{"formula": "a-SiO2/(Sc,Te)Ox/a-HfO2 (Sc:Te = 75:25 in the interlayer)", "xc": "r²SCAN", "remark": "a learned potential made the glass", "threshold voltage shift ΔVth [V]": -0.342, "increase in total thickness (Δd) [Å]": 2.44, "energy per cation with respect to the bulk crystalline oxide [eV]": 0.062}
{"formula": "amorphous SiO2/HfO2 with an oxide layer of 75% Ba and 25% P", "xc": "r²SCAN", "remark": "a learned potential made the glass", "threshold voltage shift ΔVth [V]": -1.17, "increase in total thickness (Δd) [Å]": 3.25, "energy per cation with respect to the bulk crystalline oxide [eV]": -1.67}